Calculations on CuY (space group Pm-3m) with r2SCAN meta-GGA yield a total spin moment of 0.00 μB/formula unit.
With r2SCAN meta-GGA, we obtain for CaF₈LuNa₂ (space group I-4m2) a total spin moment of 1.00 μB per formula unit.
Calculations on tetragonal molybdenum dioxide with HSE06 hybrid DFT yield a magnetic moment of 2.00 μB/formula unit.
With r2SCAN meta-GGA, we obtain for AlBCaO₄ (space group Pnma) a magnetic moment per formula unit of 0.00 μB.
Calculations on Ba6AuInN2 (space group Amm2) with r2SCAN meta-GGA yield a magnetic moment per formula unit of 0.00 μB.
Calculations on Cd₃DyMg₄ (space group R-3m) with r2SCAN meta-GGA (remark: 4f moments left out) yield a net magnetic moment of 0.00 μB/formula unit.
Calculations on Ba2AlF7 (space group P4/nmm) with r2SCAN meta-GGA yield a total magnetic moment of 0.00 μB per formula unit.
With r2SCAN+rVV10, we obtain for Sc2NCl2 (space group R-3m) (remark: the magnetic order is undecided) a total magnetization per formula unit of 0.41 μB.
With r2SCAN meta-GGA, we obtain for CoPd8Zn2 (space group C2/m) a magnetic moment of 3.22 μB/formula unit.
Calculations on Cs₃I₅KRb (space group R3m) with r2SCAN+rVV10 yield a net magnetic moment of 0.00 μB per formula unit.
Calculations on Co₄GeMn₂Si (space group P4/mmm) with r2SCAN meta-GGA yield a magnetic moment of 10.0 μB/formula unit.
With r2SCAN+rVV10, we obtain for In₂Nb₃ScTi₂ (space group P4/mmm) (remark: the magnetic order is undecided) a net magnetic moment of 0.28 μB/formula unit.
Calculations on Cr₂SiO₄ (chromium(II) orthosilicate) (space group Fddd) with r2SCAN+U+rVV10 yield a magnetic moment of 0.00 μB per formula unit.
Calculations on Li₃O₅RuV (space group P-1) with PBE+U (remark: another spin order may be lower) yield a net magnetic moment of 1.0 μB per formula unit.
Calculations on CsCl-type RuSi (space group Pm-3m) with DFT (PBEsol) yield a total spin moment of 0.00 μB/formula unit.
Calculations on Mn₂Ni₉Te (space group P4/mmm) with r2SCAN meta-GGA yield a net moment per formula unit of 12.49 μB.
Calculations on H₄PdRb₂ (space group P4₂/mnm) with r2SCAN meta-GGA yield a magnetic moment of 0.00 μB per formula unit.
Calculations on Cl₁₂NbRb₄Sb (space group P4/mmm) with r2SCAN+rVV10 yield a total magnetic moment per formula unit of 0.00 μB.
Calculations on BaCl₅Mn (space group P4/mmm) with r2SCAN+U yield a total spin moment of 4.00 μB/formula unit.
With r2SCAN meta-GGA, we obtain for Ca₂I₃InS₂ (space group C2/m) a magnetic moment per formula unit of 0.00 μB.
With DFT (PBEsol), we obtain for AlLa₂MnS₆ (space group P4/mmm) (remark: doubtful; another spin order may be lower) a magnetic moment of 3.67 μB per formula unit.
With r2SCAN+U, we obtain for CaFeO2Cl (space group C2/m) a net moment per formula unit of 0.00 μB.
Calculations on double perovskite Ba₂MnMoO₆ with r2SCAN+U yield a net magnetic moment of 0.00 μB/formula unit.
With r2SCAN+rVV10, we obtain for B₂F₁₁MgSb (space group R3) a total spin moment per formula unit of 0.00 μB.